Calculated properties

| formula | space group | functional | result |
|---|---|---|---|
| NaYCl4 | P-1 | r²SCAN+rVV10 | cell volume V (12 atoms) 292.7 Å³ |
| Ba2ZnV2O8 | P21/c | r²SCANh | cell volume V (Z = 4) 787.8 Å³ |
| GaTaC2 | P63mc | PBE | cell volume V (Z = 2) 108.1 Å³ |
| AlIrV2O8 | C2/m | r²SCAN+U | cell volume V (48 atoms) 560.6 Å³ |
| Fe2CoBe | F-43m | r²SCAN | cell volume V 166.6 Å³; number of atoms in the cell 16 |
| Ti3VC2Si2 | P3m1 | MS1 | cell volume V (Z = 1) 99.61 Å³; volume per atom 12.45 Å³ |
| GeIn2Te4 | R-3m | r²SCAN+rVV10 | cell volume V (hexagonal axes) 633.7 Å³; number of atoms in the cell 21; volume per atom 30.18 Å³ |
| Sn2GeSiO8 | P2/m | revPBE+D3(BJ) | cell volume V 126.6 Å³; number of atoms in the cell 12 |
| SnGe3Te4 | Pm | rev-vdW-DF2 | cell volume V 232.6 Å³; number of formula units Z 1 |
| Ce3Pd3Bi4 | I-43d | r²SCAN | cell volume V 1032 Å³; number of formula units Z 4 |
| ReGaSi | P4/nmm | r²SCAN | cell volume V (6 atoms) 81.60 Å³; volume per atom 13.60 Å³ |
| Li2MgGeTe4 | I-4 | mBEEF | cell volume V (16 atoms) 501.7 Å³; volume per atom 31.36 Å³ |
| Hf2ZrZn3Al6 | C2/m | PBEsol | cell volume V 390.1 Å³; number of atoms in the cell 24 |
| Sr2CaMgSn2 | P21/m | HSE06 | cell volume V 389.9 Å³; number of formula units Z 2 |
| alpha-MgAgSb | - | r²SCAN | cell volume V 1076 Å³; number of formula units Z 16 |
| SiAs4Te7 | P-3m1 | r²SCAN+rVV10 | cell volume V 328.6 Å³; number of atoms in the cell 12 |